Calculations on SnCaO$_3$ (P2$_1$/c) with r2SCAN yield a Sn–O nearest-neighbor distance of 1.99 angstrom and a Ca–O nearest-neighbor distance of 2.30 angstrom.
With r2SCAN, we obtain for ZnSc2S4 (Fd-3m) a Zn–S nearest-neighbor distance of 2.35 angstrom and a Sc–S nearest-neighbor distance of 2.58 angstrom.
Calculations on Na$_2$ZnO$_4$H$_4$ (P2$_1$/c) with r2SCAN yield an O–H nearest-neighbor distance of 0.97 angstrom, a Zn–O nearest-neighbor distance of 1.93 angstrom and a Na–O nearest-neighbor distance of 2.27 angstrom.
Calculations on NdBiI6 (C2) with r2SCAN+rVV10 yield a Bi–I nearest-neighbor distance of 3.08 angstrom and a Nd–I nearest-neighbor distance of 3.12 angstrom.
With r2SCAN, we obtain for ZrTa5Mo6 (Immm) a Ta–Mo nearest-neighbor distance of 2.75 angstrom and a Zr–Mo nearest-neighbor distance of 2.82 angstrom.
Calculations on AlMn$_6$ScGe$_5$ (P$\bar{6}$m2) with r2SCAN yield a Mn–Ge nearest-neighbor distance of 2.52 angstrom, a Mn–Al nearest-neighbor distance of 2.57 angstrom, a Ge–Ge nearest-neighbor distance of 2.62 angstrom and a Sc–Ge nearest-neighbor distance of 2.81 angstrom.
Calculations on RaMnS$_2$O$_8$ (C2/m) with r2SCAN+U yield a S–O nearest-neighbor distance of 1.45 angstrom, a Mn–O nearest-neighbor distance of 2.11 angstrom and a Ra–O nearest-neighbor distance of 2.83 angstrom.
With r2SCAN, we obtain for Pd2Cm2O7 (Fd-3m) a Pd–O nearest-neighbor distance of 2.03 angstrom and a nearest-neighbour distance d(Cm–O) of 2.24 angstrom.
Calculations on Rh$_7$Y$_4$Ge$_6$ (Im$\bar{3}$m) with r2SCAN yield a Rh–Ge nearest-neighbor distance of 2.56 angstrom and an Y–Rh nearest-neighbor distance of 2.95 angstrom.
Calculations on Cu$_2$Sr$_5$O$_8$ (I4/mmm) with r2SCAN yield a Cu–O nearest-neighbor distance of 1.87 angstrom and a Sr–O nearest-neighbor distance of 2.53 angstrom.
Calculations on AuIrBa$_2$ (P2$_1$/m) with r2SCAN yield an Ir–Ir nearest-neighbor distance of 2.44 angstrom, an Au–Au nearest-neighbor distance of 2.93 angstrom and a Ba–Ir nearest-neighbor distance of 3.10 angstrom.
Calculations on AuNiLa$_3$ (C2/m) with r2SCAN yield a Ni–Ni nearest-neighbor distance of 2.68 angstrom, a La–Ni nearest-neighbor distance of 2.76 angstrom and a La–Au nearest-neighbor distance of 3.11 angstrom.
Calculations on Au$_6$TiMg$_5$ (Immm) with r2SCAN yield a Ti–Au nearest-neighbor distance of 2.76 angstrom and a Mg–Au nearest-neighbor distance of 2.79 angstrom.
Calculations on AuZr$_3$N (Pm$\bar{3}$m) with r2SCAN yield a Zr–N nearest-neighbor distance of 2.22 angstrom and a Zr–Au nearest-neighbor distance of 3.14 angstrom.
With r2SCAN, we obtain for Au$_2$Pd$_2$Sr$_5$ (Cmce) a Pd–Pd nearest-neighbor distance of 2.79 angstrom and a Sr–Au nearest-neighbor distance of 3.21 angstrom.
With r2SCAN, we obtain for NiRhIO6 (P-31c) an I–O nearest-neighbor distance of 1.92 angstrom, a Rh–O nearest-neighbor distance of 2.01 angstrom and a Ni–O nearest-neighbor distance of 2.10 angstrom.
Calculations on InY (Cmcm) with r2SCAN yield an In–In nearest-neighbor distance of 2.90 angstrom and an Y–In nearest-neighbor distance of 3.19 angstrom.
With r2SCAN, we obtain for orthorhombic Cr$_3$C$_2$ a Cr–C nearest-neighbor distance of 2.01 angstrom.
With r2SCAN, we obtain for In$_2$Ni$_4$YCa (Pmm2) a Ni–Ni nearest-neighbor distance of 2.47 angstrom, a Ni–In nearest-neighbor distance of 2.62 angstrom, an Y–Ni nearest-neighbor distance of 2.64 angstrom and a Ca–Ni nearest-neighbor distance of 2.71 angstrom.
Calculations on SrCaZr$_8$P$_{12}$O$_{48}$ (P$\bar{1}$) with r2SCAN yield a P–O nearest-neighbor distance of 1.52 angstrom, a Zr–O nearest-neighbor distance of 2.01 angstrom, a Ca–O nearest-neighbor distance of 2.46 angstrom and a Sr–O nearest-neighbor distance of 2.56 angstrom.
Calculations on C$_{10}$H$_{11}$N$_3$O$_5$ (P$\bar{1}$) with r2SCAN+rVV10 yield a C–C nearest-neighbor distance of 1.38 angstrom.
Calculations on Sr$_2$CuP$_2$O$_8$ (C2/m) with r2SCAN+U yield a P–O nearest-neighbor distance of 1.52 angstrom, a Cu–O nearest-neighbor distance of 1.94 angstrom and a Sr–O nearest-neighbor distance of 2.47 angstrom.
With r2SCAN+U+rVV10, we obtain for MnP$_2$F$_{12}$ (P$\bar{1}$) a P–F nearest-neighbor distance of 1.55 angstrom and a Mn–F nearest-neighbor distance of 2.13 angstrom.
Calculations on La$_2$Ge$_2$Si (C2/m) with r2SCAN yield a Ge–Si nearest-neighbor distance of 2.41 angstrom and a La–Ge nearest-neighbor distance of 3.08 angstrom.